According to r²SCAN, the (110) surface of Li8Ag5 in I-43m has an E_surf of 0.7 J m⁻².

According to mBEEF, the (100) facet of GaAl4N2P3 in I-4m2, tetragonal (d_slab = 3.6 Å) (remark: doubtful: it includes the strain energy of another functional's geometry) has an E_surf of 0.7 J m⁻².

At the r²SCAN level, the (110) facet of melilite-type Sr2ZnGe2OS6 (top layer a half-occupied layer of Zn, then 2 S) shows an E_surf of 0.6 J m⁻².

At the r²SCAN level, the (001) facet of Ti2Pd3 in Cmcm, orthorhombic (top layer Ti2Pd3, then Ti2Pd3) shows an E_surf of 1.7 J m⁻².

According to r²SCAN, the (101) facet of ErNiGeSi2 in Cmmm, orthorhombic (spin-paired calculation) has an E_surf of 1.4 J m⁻².

According to r²SCAN, the (101) facet of CsSrBr3 in Pnma, orthorhombic has an E_surf of 0.2 J m⁻².

At the r2SCAN+SOC level, the (100) facet of TiTaSb in I4/mmm, tetragonal (d_slab = 8.0 Å) shows an E_surf of 1.7 J m⁻².

At the r2SCAN+rVV10 level, the (001) surface of LiPN2 in I-42d (remark: may be polar) shows an E_surf of 2.8 J m⁻².

According to r2SCAN+rVV10, the (100) facet of KBeAlAsP in Imm2, orthorhombic has an E_surf of 0.8 J m⁻².

At the r²SCAN level, the (100) facet of ullmannite-type NiSbSe (spin-paired calculation) shows an E_surf of 0.5 J m⁻².

At the r2SCAN+rVV10 level, the (101) surface of CaZn2Si2 in I4/mmm shows an E_surf of 1.1 J m⁻².

At the r²SCAN level, the (111) facet of Ru2AlSn in Fm-3m, cubic (top layer a half-occupied layer of Sn, then Ru) shows an E_surf of 2.4 J m⁻².

At the r²SCAN level, the (010) surface of La4CSe3 in P2/c (8.4 Å film) shows an E_surf of 0.8 J m⁻².

At the r2SCAN+U level, the (311) facet of V2SiO4 in Fd-3m, cubic shows an E_surf of 1.9 J m⁻².

At the r²SCAN level, the (101) surface of NaNb3O6 in Immm shows an E_surf of 0.7 J m⁻².

According to r²SCAN, the (100) facet of BaLa2S4 in I-42d, tetragonal (remark: perhaps lowered by a distortion) has an E_surf of 0.7 J m⁻².

According to r²SCAN, the (101) facet of CuZnGaSe2S in C222, orthorhombic has an E_surf of 0.5 J m⁻².

According to r²SCAN, the (010) facet of RbCu2VS4 in Ama2, orthorhombic has an E_surf of 0.1 J m⁻².

At the r²SCAN level, the (111) facet of Mn2FeB2 in P4/mbm, tetragonal shows an E_surf of 2.9 J m⁻².

According to r²SCAN, the (110) facet of Zr3Cu2Zn in Fd-3m, cubic has an E_surf of 1.8 J m⁻².

At the r2SCAN+D3(BJ)-ATM level, the (100) facet of CaZrV2O8 in I-4m2, tetragonal (d_slab = 7.0 Å) shows an E_surf of 0.6 J m⁻².

At the r²SCAN level, the (001) surface of Sc2Zr3In10Pb5 in F222 shows an E_surf of 0.7 J m⁻².

At the r²SCAN level, the (103) surface of Cu3FeS4 in I-42m shows an E_surf of 0.6 J m⁻².

According to r²SCAN, the (100) surface of BaRuIrGe2 in I-4m2 (17.1 Å film) has an E_surf of 1.5 J m⁻².

According to r²SCAN, the (101) facet of Ca4In2N in I41/amd, tetragonal (top layer Ca, then CaN, Ca and In) has an E_surf of 0.8 J m⁻².

At the r²SCAN level, the (100) surface of Mn2IrPt in P4/mmm shows an E_surf of 2.4 J m⁻².

According to r2SCAN+rVV10, the (01-1) facet of Au3(BN4O12)(NO2)4(NO3)12 in P-1, triclinic (remark: perhaps lowered by a distortion) has an E_surf of 0.3 J m⁻².

According to r²SCAN, the (10-14) surface of TiWC2 in R-3m has an E_surf of 1.5 J m⁻².

According to r2SCAN+rVV10, the (013) facet of RaPrCuS3 in Pnma, orthorhombic has an E_surf of 0.8 J m⁻².

According to r²SCAN, the (001) facet of Hf2Si in Pnma, orthorhombic has an E_surf of 1.9 J m⁻².

At the r²SCAN level, the (01-11) facet of CaBe2P2 in P-3m1, trigonal shows an E_surf of 0.5 J m⁻².

At the r²SCAN level, the (100) surface of Ca(BrO3)2·H2O in P21/c shows an E_surf of 0.2 J m⁻².